Calculated properties

Ir2LaB2C [I4/mmm] by r²SCAN -> unscreened free-carrier plasma energy ħω_p 4.79 eV, lowest bare plasma energy over all polarisations 3.67 eV, lowest plasmon frequency 15.78 eV, solar absorptivity of the opaque material 46 %, T_vis of a 10 nm film 29 %, bandwidth of hyperbolic dispersion 0.00 eV
NpLiNa2Cl8 [P2/m] by r2SCAN+rVV10 -> Np-projected spin moment magnitude from a calculation with spin-orbit coupling 2.00 Bohr magnetons, total spin moment M_spin with spin–orbit coupling (SOC) 1.88 μB per formula unit
Nb4SnC2Bi [P-6m2] by r²SCAN -> number of electrons in occupied 4d states per Nb atom 4.2, EF-referenced center of mass of the occupied Nb 4d partial DOS -3.29 eV, number of electrons in occupied 5s states per Sn atom 1.4, EF-referenced center of mass of the occupied Sn 5s partial DOS -7.98 eV, number of electrons in occupied 5p states per Sn atom 2.7, EF-referenced center of mass of the occupied Sn 5p partial DOS -3.46 eV
Au4Ca2Ba3 [C2/m] by r²SCAN -> Fermi-level density of states 0.81 per eV per atom
Cu2Ca6N [P2_1/c] by r²SCAN -> theoretical electronic band gap 0.00 eV
ordered BaLaAgSe0.5S2.5 [Cm] by DD-RSH-CAM -> theoretical direct band gap 2.635 eV
PtRh5 [P4/mmm] by vdW-DF-cx (remark: doubtful: it includes the strain energy of another functional's geometry) -> E_f -0.01 eV per atom
AlFe3Si2 [P4/mmm], (001) surface, a half-occupied layer of Si termination above Fe by r²SCAN -> γ_avg 3.15 J m-2, mean tensile surface stress averaged over in-plane directions 0.1 N/m
Cr6CaGe6 [Amm2] by r²SCAN -> bulk modulus B0 85 GPa
VZrS2Se2 [P-3m1], at 3 GPa by revTPSS -> largest local spin magnetic moment μ_spin 1.116 Bohr magnetons
2H-silver gallium oxide, negative charge carriers (e⁻) by HSE06 with spin–orbit coupling -> highest power factor normalised by the relaxation time at 300 K 2.7 ×10¹⁰ W/(m K² s), highest power factor normalised by the relaxation time at 600 K 7.6 ×10¹⁰ W/(m K² s), highest power factor normalised by the relaxation time at 900 K 13 ×10¹⁰ W/(m K² s)
AlGa2NSb2 [P3m1] by SevenNet-0 (machine-learned potential) -> E_f 0.05 eV per atom